{"compound": "tetragonal RuPdNi2Si2", "space_group": "P4mm, tetragonal", "method": "PBEsol", "volume of the unit cell [Å³]": 72.79, "number of atoms in the cell": 6}